Simulation summary

Q: What does optB88-vdW give for SnSi [P21]?
A: The volume of the unit cell is 299.4 Å³, the number of formula units Z is 6 and the volume per atom is 24.95 Å³.